With rVV10, we obtain for ZnSnO3 (C2/m) a me* of 0.21 m0.